Computed values

r²SCAN predicts that Mg6Ga8Al (space group R-3) has a volume of the conventional unit cell (hexagonal axes) of 884.7 Å³ and a number of formula units Z of 3.

PBEsol predicts that BeAgAuSiS4 (space group I-4) has a unit cell volume of 294.9 Å³, a number of formula units Z of 2 and a volume per atom of 18.43 Å³.

PET-OMAD-S+D3(BJ) (machine-learned potential) predicts that Rb6TaNbSe6Te2 (space group Cm) has a conventional cell volume of 1081 Å³ and a number of atoms in the cell of 32.

LDA gives hexagonal C2MoNb (space group #187) a cell volume V (4 atoms) of 42.63 Å³.

rVV10 predicts that hexagonal BF15O3Te3 (space group #176) has a unit cell volume of 634.5 Å³ and a number of formula units Z of 2.

PBEsol predicts that NiAs-type PtSn has a conventional cell volume (4 atoms) of 79.92 Å³ and a volume per atom of 19.98 Å³.

PBEsol gives cubic Ba2IrO6Zn (space group #225) a unit-cell volume (Z = 4) of 522.6 Å³.

SevenNet-l3i5 (machine-learned potential) gives hexagonal Ni3YZn2 (space group #191) a volume of the conventional unit cell (6 atoms) of 88.95 Å³.

PBEsol predicts that monoclinic Ba6S5Te (space group #12) has a volume of the conventional unit cell (24 atoms) of 800.2 Å³ and a volume per atom of 33.34 Å³.

LDA predicts that Si3C (space group P31m) has a volume of the conventional unit cell (Z = 3) of 172.6 Å³.

GFN1-xTB (tight binding) predicts that monoclinic AsIn2P (space group #8) has a cell volume V of 436.0 Å³ and a number of atoms in the cell of 16.

rev-vdW-DF2 gives tetragonal P3Y2Zr (space group #139) a conventional cell volume of 250.0 Å³ and a number of formula units Z of 2.

PET-OMat-S (machine-learned potential) predicts that monoclinic CGeSi6 (space group #6) has a unit-cell volume of 143.0 Å³, a number of atoms in the cell of 8 and a volume per atom of 17.88 Å³.

r²SCAN gives triclinic O5SnSr4 (space group #2) a cell volume of 1067 Å³, a number of formula units Z of 6 and a volume per atom of 17.78 Å³.

r²SCAN gives trigonal Mo4Ta2W3 (space group #164) a unit cell volume (Z = 1) of 145.3 Å³.

r2SCAN+U gives orthorhombic NiO4V (space group #63) a unit cell volume of 267.8 Å³, a number of atoms in the cell of 24 and a volume per atom of 11.16 Å³.

SevenNet-l3i5 (machine-learned potential) predicts that hexagonal CInTi2 (space group #194) has a cell volume V (8 atoms) of 121.9 Å³.

PET-OMat-S (machine-learned potential) predicts that trigonal IrRu (space group #164) has a cell volume of 56.61 Å³ and a number of atoms in the cell of 4.

r²SCAN gives tetragonal C4MoZr4 (space group #87) a volume of the conventional unit cell (18 atoms) of 246.9 Å³.

PBE predicts that CrSi2 (space group I4/mmm) has a unit cell volume of 71.52 Å³ and a number of formula units Z of 2.

r²SCAN predicts that tetragonal H4KPd2Sr (space group #123) has a unit cell volume of 112.4 Å³ and a number of formula units Z of 1.

r²SCAN gives B2 AuZn (space group Pm-3m) a cell volume V of 31.20 Å³ and a number of atoms in the cell of 2.

r2SCAN0 predicts that orthorhombic B11Ba4FO20 (space group #36) has a cell volume V (Z = 4) of 1725 Å³ and a volume per atom of 11.98 Å³.

PBE+D3 gives GaN a unit cell volume (Z = 2) of 46.72 Å³ and a volume per atom of 11.68 Å³.

r²SCAN gives monoclinic Ag2Ba8Pt (space group #12) a unit cell volume (Z = 2) of 1114 Å³.

PET-OMat-S (machine-learned potential) gives cubic AsB (space group #216) a conventional cell volume (8 atoms) of 111.9 Å³ and a volume per atom of 13.98 Å³.

r2SCANh predicts that rock-salt BaO (space group #225) has a volume of the unit cell (8 atoms) of 169.5 Å³ and a volume per atom of 21.19 Å³.

BEEF-vdW gives orthorhombic I3KO13V2 (space group #46) a cell volume (Z = 4) of 1251 Å³.

r2SCAN+rVV10 gives orthorhombic AgFrS3Th (space group #63) a unit cell volume (Z = 4) of 697.7 Å³.

r²SCAN gives Ba2Sr6Ca3 (space group Immm) a volume of the conventional unit cell of 1248 Å³ and a number of formula units Z of 2.

r²SCAN gives Y4ZnSe3 (space group I4/mmm) a cell volume V of 388.3 Å³ and a number of formula units Z of 2.

PET-MAD-S 1.6+D3(BJ) (machine-learned potential) gives hexagonal BiClTe (space group #186) a cell volume V (Z = 2) of 196.9 Å³.